Computed values

crystal  space group  functional  result  expt.
ThCo<sub>2</sub>SiC  Cmcm  r2SCAN meta-GGA  convex hull distance ΔE<sub>hull</sub> 43 meV per atom; cohesive energy 5.99 eV atom⁻¹; DOS at E<sub>F</sub> 0.55 per eV per atom; band-structure Sommerfeld coefficient γ<sub>band</sub> 6.50 mJ/(mol K²); theoretical density 9.23 g/cm3; formation energy with SOC -0.463 eV atom⁻¹  -
Sr<sub>2</sub>Ca<sub>5</sub>Sn<sub>3</sub>N<sub>2</sub>  Cmmm  r2SCAN meta-GGA  convex hull distance ΔE<sub>hull</sub> 10 meV per atom; cohesive energy 3.68 eV atom⁻¹; DOS at E<sub>F</sub> 0.09 per eV per atom; band-structure Sommerfeld coefficient γ<sub>band</sub> 2.4 mJ/(mol K²); theoretical density 4.13 g/cm3; formation energy with SOC -0.903 eV atom⁻¹  -
MgCrRh<sub>2</sub>  Fm-3m  r2SCAN meta-GGA  convex hull distance ΔE<sub>hull</sub> 22 meV per atom; cohesive energy 4.33 eV atom⁻¹; DOS at E<sub>F</sub> 0.61 per eV per atom; band-structure Sommerfeld coefficient γ<sub>band</sub> 5.76 mJ/(mol K²); theoretical density 8.33 g/cm3  -
Cu<sub>3</sub>Sn  I4/mmm  r2SCAN meta-GGA  convex hull distance ΔE<sub>hull</sub> 68 meV per atom; cohesive energy 3.67 eV atom⁻¹; DOS at E<sub>F</sub> 0.22 per eV per atom; band-structure Sommerfeld coefficient γ<sub>band</sub> 2.08 mJ/(mol K²); theoretical density 9.17 g/cm3; formation energy with SOC 0.069 eV atom⁻¹  Cu3Sn (orthorhombic Cu3Ti type, Pmmn): density = 8.9 g/cm³; Cu3Sn (ε): formation enthalpy = -0.0777 eV/atom
SnTe<sub>3</sub>  Cmcm  r2SCAN+rVV10  convex hull distance ΔE<sub>hull</sub> 66 meV per atom; cohesive energy 2.83 eV atom⁻¹; DOS at E<sub>F</sub> 0.59 per eV per atom; band-structure Sommerfeld coefficient γ<sub>band</sub> 5.56 mJ/(mol K²); theoretical density 6.52 g/cm3; formation energy with SOC -0.080 eV atom⁻¹  -
Ta4MoS8  P63/mmc  r2SCAN meta-GGA  convex hull distance ΔE<sub>hull</sub> 0.0 meV per atom; cohesive energy 5.90 eV atom⁻¹; DOS at E<sub>F</sub> 0.13 per eV per atom; band-structure Sommerfeld coefficient γ<sub>band</sub> 4.0 mJ/(mol K²); theoretical density 7.54 g/cm3; formation energy with SOC -1.192 eV atom⁻¹  -
Rh<sub>2</sub>TiGe  I4/mmm  r2SCAN meta-GGA  convex hull distance ΔE<sub>hull</sub> 0.0 meV per atom; cohesive energy 5.69 eV atom⁻¹; DOS at E<sub>F</sub> 0.28 per eV per atom; band-structure Sommerfeld coefficient γ<sub>band</sub> 2.64 mJ/(mol K²); theoretical density 9.62 g/cm3  -
SrRhSn4  Cmcm  r2SCAN meta-GGA  convex hull distance ΔE<sub>hull</sub> 35 meV per atom; cohesive energy 3.85 eV atom⁻¹; DOS at E<sub>F</sub> 0.41 per eV per atom; band-structure Sommerfeld coefficient γ<sub>band</sub> 5.82 mJ/(mol K²); theoretical density 7.37 g/cm3; formation energy with SOC -0.468 eV atom⁻¹  -
TiPt<sub>2</sub>Cu<sub>2</sub>  C2/m  r2SCAN meta-GGA  convex hull distance ΔE<sub>hull</sub> 92 meV per atom; cohesive energy 5.33 eV atom⁻¹; DOS at E<sub>F</sub> 0.45 per eV per atom; band-structure Sommerfeld coefficient γ<sub>band</sub> 5.25 mJ/(mol K²); theoretical density 13.58 g/cm3; formation energy with SOC -0.553 eV atom⁻¹  -
Pd8Zn2Bi  C2/m  r2SCAN meta-GGA  convex hull distance ΔE<sub>hull</sub> 25 meV per atom; cohesive energy 3.79 eV atom⁻¹; DOS at E<sub>F</sub> 0.34 per eV per atom; band-structure Sommerfeld coefficient γ<sub>band</sub> 8.8 mJ/(mol K²); theoretical density 11.61 g/cm3; formation energy with SOC -0.312 eV atom⁻¹  -
Cu<sub>5</sub>Ge<sub>4</sub>  C2  r2SCAN meta-GGA  convex hull distance ΔE<sub>hull</sub> 110 meV per atom; cohesive energy 3.78 eV atom⁻¹; DOS at E<sub>F</sub> 0.32 per eV per atom; band-structure Sommerfeld coefficient γ<sub>band</sub> 6.84 mJ/(mol K²); theoretical density 7.65 g/cm3  -
KAgCuBr<sub>5</sub>  C2/c  r2SCAN+rVV10  convex hull distance ΔE<sub>hull</sub> 61 meV per atom; cohesive energy 2.68 eV atom⁻¹; DOS at E<sub>F</sub> 0.09 per eV per atom; band-structure Sommerfeld coefficient γ<sub>band</sub> 1.68 mJ/(mol K²); theoretical density 4.33 g/cm3  -
MnCoCuGe<sub>2</sub>  Pmma  r2SCAN meta-GGA  convex hull distance ΔE<sub>hull</sub> 60 meV per atom; cohesive energy 4.01 eV atom⁻¹; DOS at E<sub>F</sub> 0.39 per eV per atom; band-structure Sommerfeld coefficient γ<sub>band</sub> 4.65 mJ/(mol K²); theoretical density 7.94 g/cm3  -
Ca<sub>2</sub>Mg<sub>3</sub>Pd  R-3m  r2SCAN meta-GGA  convex hull distance ΔE<sub>hull</sub> 81 meV per atom; cohesive energy 2.52 eV atom⁻¹; DOS at E<sub>F</sub> 0.58 per eV per atom; band-structure Sommerfeld coefficient γ<sub>band</sub> 8.16 mJ/(mol K²); theoretical density 2.92 g/cm3  -
Ce<sub>3</sub>NiGe<sub>2</sub>  Pnma  r2SCAN meta-GGA  convex hull distance ΔE<sub>hull</sub> 0.0 meV per atom; cohesive energy 4.83 eV atom⁻¹; DOS at E<sub>F</sub> 0.83 per eV per atom; band-structure Sommerfeld coefficient γ<sub>band</sub> 11.76 mJ/(mol K²); theoretical density 7.04 g/cm3  -
RhIr  I41/amd  r2SCAN meta-GGA  convex hull distance ΔE<sub>hull</sub> 0.0 meV per atom; cohesive energy 6.31 eV atom⁻¹; DOS at E<sub>F</sub> 1.00 per eV per atom; band-structure Sommerfeld coefficient γ<sub>band</sub> 4.72 mJ/(mol K²); theoretical density 17.59 g/cm3; formation energy with SOC -0.043 eV atom⁻¹  -
LaPt<sub>5</sub>Sb  R-3  r2SCAN meta-GGA  convex hull distance ΔE<sub>hull</sub> 8 meV per atom; cohesive energy 5.77 eV atom⁻¹; DOS at E<sub>F</sub> 0.41 per eV per atom; band-structure Sommerfeld coefficient γ<sub>band</sub> 6.79 mJ/(mol K²); theoretical density 15.57 g/cm3; formation energy with SOC -0.749 eV atom⁻¹  -
Sr<sub>2</sub>Au<sub>5</sub>Al<sub>5</sub>  Amm2  r2SCAN meta-GGA  convex hull distance ΔE<sub>hull</sub> 1 meV per atom; cohesive energy 3.89 eV atom⁻¹; DOS at E<sub>F</sub> 0.30 per eV per atom; band-structure Sommerfeld coefficient γ<sub>band</sub> 8.5 mJ/(mol K²); theoretical density 8.70 g/cm3; formation energy with SOC -0.696 eV atom⁻¹  -
Sc6SiTe5  C2/m  r2SCAN meta-GGA  convex hull distance ΔE<sub>hull</sub> 4 meV per atom; cohesive energy 4.62 eV atom⁻¹; DOS at E<sub>F</sub> 0.62 per eV per atom; band-structure Sommerfeld coefficient γ<sub>band</sub> 17.6 mJ/(mol K²); theoretical density 5.21 g/cm3; formation energy with SOC -1.268 eV atom⁻¹  -
FeCoPt  Imm2  r2SCAN meta-GGA  convex hull distance ΔE<sub>hull</sub> 65 meV per atom; cohesive energy 5.23 eV atom⁻¹; DOS at E<sub>F</sub> 0.45 per eV per atom; band-structure Sommerfeld coefficient γ<sub>band</sub> 3.18 mJ/(mol K²); theoretical density 13.22 g/cm3; formation energy with SOC -0.193 eV atom⁻¹  -
Sr<sub>6</sub>Rh<sub>2</sub>Au  P-31m  r2SCAN meta-GGA  convex hull distance ΔE<sub>hull</sub> 42 meV per atom; cohesive energy 3.08 eV atom⁻¹; DOS at E<sub>F</sub> 0.60 per eV per atom; band-structure Sommerfeld coefficient γ<sub>band</sub> 12.78 mJ/(mol K²); theoretical density 4.52 g/cm3; formation energy with SOC -0.289 eV atom⁻¹  -
CaRuIn<sub>4</sub>  Pmma  r2SCAN meta-GGA  convex hull distance ΔE<sub>hull</sub> 70 meV per atom; cohesive energy 3.33 eV atom⁻¹; DOS at E<sub>F</sub> 0.58 per eV per atom; band-structure Sommerfeld coefficient γ<sub>band</sub> 8.22 mJ/(mol K²); theoretical density 7.15 g/cm3  -
Zr<sub>6</sub>Ga<sub>2</sub>C  P2<sub>1</sub>/c  r2SCAN meta-GGA  convex hull distance ΔE<sub>hull</sub> 98 meV per atom; cohesive energy 5.78 eV atom⁻¹; DOS at E<sub>F</sub> 0.79 per eV per atom; band-structure Sommerfeld coefficient γ<sub>band</sub> 16.83 mJ/(mol K²); theoretical density 6.50 g/cm3  -
CaLa<sub>3</sub>Sn<sub>12</sub>  P4/mmm  r2SCAN meta-GGA  convex hull distance ΔE<sub>hull</sub> 15 meV per atom; cohesive energy 3.82 eV atom⁻¹; DOS at E<sub>F</sub> 0.57 per eV per atom; band-structure Sommerfeld coefficient γ<sub>band</sub> 21.6 mJ/(mol K²); theoretical density 7.13 g/cm3; formation energy with SOC -0.508 eV atom⁻¹  -
Pd<sub>2</sub>CuAl<sub>3</sub>  P4/mmm  r2SCAN meta-GGA  convex hull distance ΔE<sub>hull</sub> 25 meV per atom; cohesive energy 4.49 eV atom⁻¹; DOS at E<sub>F</sub> 0.26 per eV per atom; band-structure Sommerfeld coefficient γ<sub>band</sub> 3.72 mJ/(mol K²); theoretical density 7.17 g/cm3  -
La<sub>3</sub>As<sub>2</sub>Se  P-3m1  r2SCAN+rVV10  convex hull distance ΔE<sub>hull</sub> 8 meV per atom; cohesive energy 5.61 eV atom⁻¹; DOS at E<sub>F</sub> 0.30 per eV per atom; band-structure Sommerfeld coefficient γ<sub>band</sub> 4.20 mJ/(mol K²); theoretical density 6.16 g/cm3  -
NiCoLa2C  P4/mmm  r2SCAN meta-GGA  convex hull distance ΔE<sub>hull</sub> 98 meV per atom; cohesive energy 5.12 eV atom⁻¹; DOS at E<sub>F</sub> 0.48 per eV per atom; band-structure Sommerfeld coefficient γ<sub>band</sub> 5.65 mJ/(mol K²); theoretical density 6.76 g/cm3  -
Sr<sub>3</sub>Cu<sub>2</sub>O<sub>7</sub>  I4/mmm  r2SCAN meta-GGA  convex hull distance ΔE<sub>hull</sub> 75 meV per atom; cohesive energy 4.57 eV atom⁻¹; DOS at E<sub>F</sub> 0.37 per eV per atom; band-structure Sommerfeld coefficient γ<sub>band</sub> 10.4 mJ/(mol K²); theoretical density 5.68 g/cm3  -
Y<sub>2</sub>AgAu<sub>4</sub>Ga<sub>3</sub>  P-4m2  r2SCAN meta-GGA  convex hull distance ΔE<sub>hull</sub> 70 meV per atom; cohesive energy 3.90 eV atom⁻¹; DOS at E<sub>F</sub> 0.48 per eV per atom; band-structure Sommerfeld coefficient γ<sub>band</sub> 11.4 mJ/(mol K²); theoretical density 10.66 g/cm3; formation energy with SOC -0.591 eV atom⁻¹  -
Zr<sub>2</sub>Mn<sub>3</sub>Ru  P6<sub>3</sub>/mmc  r2SCAN meta-GGA  convex hull distance ΔE<sub>hull</sub> 43 meV per atom; cohesive energy 4.84 eV atom⁻¹; DOS at E<sub>F</sub> 0.92 per eV per atom; band-structure Sommerfeld coefficient γ<sub>band</sub> 13.02 mJ/(mol K²); theoretical density 7.63 g/cm3  -
MnIr<sub>5</sub>  Cmmm  r2SCAN meta-GGA  convex hull distance ΔE<sub>hull</sub> 22 meV per atom; cohesive energy 6.63 eV atom⁻¹; DOS at E<sub>F</sub> 0.74 per eV per atom; band-structure Sommerfeld coefficient γ<sub>band</sub> 10.38 mJ/(mol K²); theoretical density 20.05 g/cm3; formation energy with SOC -0.163 eV atom⁻¹  -
MoCrP<sub>2</sub>  P6<sub>3</sub>/mmc  r2SCAN meta-GGA  convex hull distance ΔE<sub>hull</sub> 14 meV per atom; cohesive energy 4.60 eV atom⁻¹; DOS at E<sub>F</sub> 0.31 per eV per atom; band-structure Sommerfeld coefficient γ<sub>band</sub> 2.92 mJ/(mol K²); theoretical density 6.07 g/cm3  -